Calculations on beta-Zn2P2O7 in C2/m with r²SCAN+rVV10 yield a cell volume (22 atoms) of 234.1 Å³.

Calculations on Pd2Se3 in Pbcn, no. 60 with DFT-r2SCAN yield a cell volume of 394.8 Å³ and a number of atoms in the cell of 20.

With DFT-r2SCAN, we obtain for AgCu2Sr3Zn3 in P-62c, no. 190 a unit cell volume of 417.0 Å³, a number of formula units Z of 2 and a volume per atom of 23.16 Å³.

Calculations on CsRbZnSe in F-43m with r²SCAN+D3(BJ)-ATM yield a unit cell volume of 582.3 Å³, a number of formula units Z of 4 and a volume per atom of 36.39 Å³.

With DFT-r2SCAN, we obtain for Rb2NpO2F4 in C2/m a volume of the conventional unit cell of 321.5 Å³, a number of formula units Z of 2 and a volume per atom of 17.86 Å³.

With AM05, we obtain for BiRuFe2O6 in R3 a conventional cell volume (hexagonal axes, 30 atoms) of 341.7 Å³.

With DFT-r2SCAN, we obtain for Ag3BrSe3Te in R3m, no. 160 a cell volume (hexagonal axes, 24 atoms) of 685.5 Å³.

Calculations on CaO3SSr3 in Amm2, no. 38 with DFT-PBEsol yield a volume of the unit cell of 292.5 Å³ and a number of atoms in the cell of 16.

Calculations on Nb3VFe4Sb4 in P-43m with DFT-PBEsol yield a unit cell volume of 200.4 Å³ and a number of atoms in the cell of 12.

With DFT-PBEsol, we obtain for Ni3PtW in Cm, no. 8 a cell volume (10 atoms) of 122.8 Å³ and a volume per atom of 12.28 Å³.

With DFT-PBEsol, we obtain for Ag2PdY3 in P-3m1, no. 164 a unit cell volume of 133.2 Å³, a number of atoms in the cell of 6 and a volume per atom of 22.20 Å³.

With DFT-r2SCAN, we obtain for InNTeZn in Pna21, no. 33 a volume of the conventional unit cell (16 atoms) of 335.2 Å³.

With DFT-PBE, we obtain for B2 TiAu in Pm-3m a unit cell volume (2 atoms) of 35.05 Å³.

With DFT-PBEsol, we obtain for FeMnO7Sr3 in Cmcm, no. 63 (remark: not the ground state) a unit cell volume of 573.9 Å³, a number of atoms in the cell of 48 and a volume per atom of 11.96 Å³.

Calculations on O6Pb2TiZr in I4mm, no. 107 with r²SCANh yield a unit cell volume (20 atoms) of 269.6 Å³.

Calculations on CeS2 in Fm-3m with DFT-PBEsol yield a unit cell volume of 270.1 Å³ and a number of formula units Z of 4.